DFT results

Compound  Space group  Theory  Cell volume [Å³]  Number of formula units Z  Volume per atom [Å³]
C10H10AuN2S8  P-1  r2SCAN+D3(BJ)  815.7  2  13.16